{"compound": "C15 PuCo2", "space_group": "Fd-3m", "method": "DFT (r2SCAN)", "electric field gradient V_zz at Pu [×10²¹ V/m²]": 0.00, "electric field gradient V_zz at Co [×10²¹ V/m²]": -3.96, "electric field gradient asymmetry η at the cobalt nucleus": 0.00, "modulus of the cobalt nuclear quadrupole coupling e²Qq/h [MHz]": 40.2, "highest zero-field quadrupole resonance frequency of the Co nuclei [MHz]": 8.61}
{"compound": "SbPO₂F₆", "space_group": "P-1", "method": "r2SCAN+rVV10", "C11 [GPa]": 24.7, "C12 [GPa]": 5.9, "C13 [GPa]": 13.8, "C22 [GPa]": 43.7, "C23 [GPa]": 9.3, "C33 [GPa]": 20.7}
{"compound": "CdBeSSe", "space_group": "P-4m2", "method": "GW (G₀W₀@r2SCAN)", "calculated band gap [eV]": 3.0}
{"compound": "YTi₃Fe₈", "space_group": "R3m", "method": "DFT (r2SCAN)", "net magnetization [Bohr magnetons per atom]": 1.1}
{"compound": "Co(BF4)F", "space_group": "C2/c", "system": "(001) surface, ending in half a plane of Co over F", "method": "r2SCAN+U", "surface LUMO depth below the bulk conduction band minimum [eV]": 0.10, "mean in-plane tensile surface stress [N/m]": 0.3}
{"compound": "parawollastonite (monocalcium silicate)", "method": "DFT (r2SCAN)", "hole effective mass along b [mₑ]": 9.5, "hole effective mass m_h* normal to the (001) plane [mₑ]": 18}
{"compound": "Fe₂Pt", "space_group": "I4/mmm", "system": "u: 6.6, double counting: fixed, bands: r2scan, kelvin: 600", "method": "r2SCAN+DMFT at 600 K with U = 6.6 eV and a fixed double counting", "magnetic-ion contribution to the states at the poorer edge of the DMFT gap (0 if there is no gap or a wide band sets it) [%]": 0.00}
{"compound": "MnZn₃N", "space_group": "P4/mmm", "method": "hybrid DFT (HSE06)", "calculated band gap [eV]": 0.0}
{"compound": "freieslebenite (AgPbSbS₃)", "system": "neutral S vacancy (V_S), S-rich", "method": "DFT (r2SCAN)", "E_f [eV]": 1.5}
{"compound": "Y₃Mg₃PtCuGa", "space_group": "P-6", "method": "DFT (r2SCAN)", "450 nm reflectance [%]": 57, "550 nm reflectance [%]": 64, "633 nm reflectance [%]": 58, "650 nm reflectance [%]": 59}
{"compound": "Zr₆RhBi₂ (11-20)", "space_group": "P-62m", "system": "Zr-terminated, with 2 Zr beneath", "method": "DFT (r2SCAN)", "electron work function [eV]": 3.7}
{"compound": "cubic BAs (110) on cubic CsH (100)", "method": "r2SCAN+rVV10", "work of separation per unit area [J/m2]": 0.210, "minimum interfacial distance [angstrom]": 3.73, "interface dipole potential [eV]": 1.20}
{"compound": "TlCr(SO4)2", "space_group": "C2/m", "method": "r2SCAN+U", "critical temperature for antiferromagnetic order [K]": 2.3, "mean-field critical temperature [K]": 14, "T_CW [K]": -10}
{"compound": "rhodium(III) fluoride", "space_group": "R-3c", "method": "DFT (r2SCAN)", "per-axis rms displacement of Rh atoms from equilibrium at 298 K [angstrom]": 0.064, "per-axis rms displacement of F atoms from equilibrium at 298 K [angstrom]": 0.093}
{"compound": "ZrTi₂C", "space_group": "P-3m1", "method": "DFT (r2SCAN)", "formation enthalpy [eV per atom]": -0.5}
{"compound": "BiFeO(AsO4)", "space_group": "P-1", "method": "r2SCAN+U", "electron effective mass in a direction tilted 5 degrees from the a axis [mₑ]": 0.80, "conduction-band effective mass 11° off the ac-plane normal [mₑ]": 1.1, "electron effective mass at 13° from the normal to the ab plane [mₑ]": 3.2}